{"formula": "KYGeSe4", "sg": "P21", "xc": "r²SCAN + SOC", "VB spin splitting [meV]": 11, "valence-band spin-splitting strength αv [eV Å]": 0.19, "conduction-electron spin splitting [meV]": 1}
{"formula": "AuNbTi2C", "sg": "P4/mmm", "xc": "r²SCAN", "λ at the reflectance dip [nm]": 410, "reflectivity at the dip [%]": 43}
{"formula": "AlZn3Ti4", "sg": "Pmmm", "xc": "r²SCAN", "average partial charge on titanium by Bader partitioning [e]": 0.95, "average partial charge on zinc by Bader partitioning [e]": -1.08, "average partial charge on aluminum by Bader partitioning [e]": -0.58}
{"formula": "GaZrSc2", "sg": "P4/mmm", "xc": "r²SCAN", "color coordinate L*": 77, "redness (a*)": 2, "CIELAB b* (+ yellow, − blue)": 4, "chroma C*": 4}
{"formula": "LaScP2O8", "sg": "P-3m1", "case": "(01-12) surface, outermost layer 2 O, subsurface O", "xc": "r²SCAN", "occupied surface-state level above the bulk VBM [eV]": 0.84, "azimuthally averaged tensile surface stress [N/m]": 0.7}
{"formula": "VSr2O4Cl", "sg": "Pbcm", "xc": "r²SCAN", "r2SCAN Eg w/o SOC [eV]": 4.18}
{"formula": "C8H17NSSi", "sg": "P-1", "xc": "r²SCAN+rVV10", "effective mass of electrons at an angle of 12° to the crystallographic a axis [mₑ]": 1.4, "electron effective mass at 14° from the normal to the ac plane [mₑ]": 6.2}
{"formula": "CaBaGe", "sg": "Pnma", "xc": "GW (G0W0@r²SCAN)", "theoretical band gap [eV]": 0.76}